First-principles data

| Crystal | Space group | Functional | Result |
|---|---|---|---|
| ordered Ba0.5Sr0.5Ge2 | Immm | r2SCAN | average net Bader charge per Ba atom 1.23 e; average net Bader charge per Sr atom 1.39 e; average net Bader charge per Ge atom -0.65 e |
| ZnPdPt2O6 | Cmmm | r2SCAN | effective longitudinal optical phonon frequency 33 meV |